According to hybrid DFT (HSE06), cubic MgZn3S4 [P-43m] has a cell volume V of 164.9 Å³ and a number of formula units Z of 1.
At the r2SCAN+U level, orthorhombic LiFeRhO4 [Imma] shows a cell volume V (28 atoms) of 287.3 Å³.
At the DFT (r2SCAN) level, tetragonal Hf2RePt [P4/mmm] shows a cell volume V of 70.82 Å³ and a number of atoms in the cell of 4.
According to r2SCAN+rVV10, rhombohedral Na2TcCl6 [R-3] has a cell volume V (hexagonal axes) of 645.0 Å³ and a number of atoms in the cell of 27.
According to SevenNet-0 (machine-learned potential), tetragonal AgTlI2 [I4/mcm] has a cell volume V of 570.3 Å³ and a number of atoms in the cell of 16.
At the DFT (PBEsol) level, hexagonal Ta2Ga [P63/mmc] shows a cell volume V (6 atoms) of 98.79 Å³.
At the DFT (r2SCAN) level, orthorhombic Co3Au [Pccm] shows a cell volume V of 809.0 Å³, a number of atoms in the cell of 64 and a volume per atom of 12.64 Å³.
At the DFT (r2SCAN) level, rhombohedral Na2TaWO6 [R-3] shows a cell volume V (hexagonal axes) of 350.7 Å³ and a number of atoms in the cell of 30.